compound, symmetry, method, ΔE_hull [meV/atom], crystal binding energy relative to isolated atoms [eV atom⁻¹], D(EF) [per eV per atom], Sommerfeld parameter γ from the bare DOS at EF [mJ/(mol K²)], mass per unit volume [g/cm^3]
Ga3 Ge1 Pd2 Y3, "P-62m, #189", DFT-r2SCAN, 107, 4.48, 0.31, 6.48, 7.01